compound	space group	theory	result	experimental value
Cr1 K4 N2 O10	P2_1/c, monoclinic	r²SCAN	energy above hull 0.0 meV/atom; cohesive energy 4.15 eV/atom; density 2.51 g/cm³	-
As4 Ga2 Sr3	C2/c, monoclinic	r²SCAN+rVV10	energy above hull 0.0 meV/atom; cohesive energy 3.74 eV/atom; density 4.86 g/cm³	density = 4.847 g/cm³ (single crystal, 200 K, calculated from X-ray cell)
Al1 Cu2 O7 Sr2 Y1	Ima2, orthorhombic	r²SCAN	energy above hull 7 meV/atom; cohesive energy 5.59 eV/atom; density 5.32 g/cm³	-
C14H17N3S	P-1, triclinic	r²SCAN+rVV10	energy above hull 174 meV/atom; cohesive energy 4.76 eV/atom; density 1.33 g/cm³	-
Bi1 Ce1 N1 Se2	P4/nmm, tetragonal	r²SCAN+rVV10	energy above hull 30 meV/atom; cohesive energy 4.58 eV/atom; density 7.25 g/cm³; formation energy with spin-orbit coupling -1.116 eV/atom	-
C6H10Cl2N2	P-1, triclinic	r²SCAN+rVV10	energy above hull 167 meV/atom; cohesive energy 4.38 eV/atom; density 1.53 g/cm³	-
PaTiO4Cl	C2/m	r²SCAN	energy above hull 61 meV/atom; cohesive energy 6.69 eV/atom; density 5.36 g/cm³; formation energy with spin-orbit coupling -3.315 eV/atom	-
F6 Na2 Pb1 Sn1	R3, rhombohedral	r²SCAN	energy above hull 36 meV/atom; cohesive energy 4.01 eV/atom; density 5.09 g/cm³; formation energy with spin-orbit coupling -2.618 eV/atom	-
C6H4F3N	P2_12_12_1, orthorhombic	r²SCAN+rVV10	energy above hull 311 meV/atom; cohesive energy 4.99 eV/atom; density 1.75 g/cm³	-
Ag6 Cl8 Cu1	P-1, triclinic	r²SCAN+U+rVV10	energy above hull 49 meV/atom; density 4.79 g/cm³	-
Cd1 Co2 F6	P-31m, trigonal	r²SCAN+U	energy above hull 25 meV/atom; density 4.97 g/cm³	-
Al2 Cs4 S5	P-1, triclinic	r²SCAN+rVV10	energy above hull 0.0 meV/atom; cohesive energy 3.91 eV/atom; density 3.51 g/cm³	-
Cs2 H4 K1 Na1	P2/m, monoclinic	r²SCAN	energy above hull 66 meV/atom; cohesive energy 1.79 eV/atom; density 2.79 g/cm³	-
Ag1 F6 Y1 Zn1	P-31c, trigonal	r²SCAN	energy above hull 118 meV/atom; cohesive energy 4.53 eV/atom; density 4.63 g/cm³	-
C17H18O5	C2, monoclinic	r²SCAN+rVV10	energy above hull 192 meV/atom; cohesive energy 4.96 eV/atom; density 1.41 g/cm³	-
Rb3 Sc2 Te6 Y1	C2/m, monoclinic	r²SCAN+rVV10	energy above hull 5 meV/atom; cohesive energy 4.06 eV/atom; density 4.79 g/cm³; formation energy with spin-orbit coupling -1.523 eV/atom	-